Simulation summary

orthorhombic calcium palladium germanide Ca3Pd2Ge7 (Cmmm) was studied in r²SCAN, where its cell volume equals 487.0 Å³ and its number of formula units Z equals 2. 2H-AlP was studied in PBEsol, where its cell volume (Z = 2) equals 81.73 Å³. Within EAM (force field), L12 TiNi3 (Pm-3m) is found to have a cell volume (4 atoms) of 48.80 Å³. GeBiTe3 (P21/m) was studied in r2SCAN+rVV10, where its cell volume (10 atoms) equals 311.1 Å³ and its volume per atom equals 31.11 Å³. hexagonal barium indium phosphide BaIn2P2 (P6_3/mmc) was studied in r²SCAN, where its cell volume equals 281.3 Å³, its number of atoms in the cell equals 10 and its volume per atom equals 28.13 Å³. Within HSE06, rhombohedral cesium sodium bismuth fluoride CsNa2BiF6 (R3) is found to have a cell volume (hexagonal axes) of 535.8 Å³ and a number of formula units Z of 3. Within r²SCAN, tetragonal nickel beryllium hydride Ni8Be8H (P4/mmm) is found to have a cell volume (17 atoms) of 142.3 Å³. 3R-WS2 was studied in rev-vdW-DF2, where its cell volume (hexagonal axes, Z = 3) equals 161.7 Å³. cubic iron titanium silicide Fe4Ti3Si (Im-3m) was studied in PET-OMat-S (machine-learned potential), where its cell volume (Z = 2) equals 195.5 Å³ and its volume per atom equals 12.22 Å³. rhombohedral zinc tin oxide ZnSnO3 (R3m) was studied in HSE06, where its cell volume (hexagonal axes, 15 atoms) equals 201.9 Å³. Within MACE-MPA-0 (machine-learned potential), cubic intermetallic TiMo2V (F-43m) is found to have a cell volume of 245.3 Å³ and a number of atoms in the cell of 16. Within SevenNet-l3i5 (machine-learned potential), orthorhombic zirconium titanium silicide ZrTiSi4 (F222) is found to have a cell volume of 368.1 Å³ and a number of atoms in the cell of 24.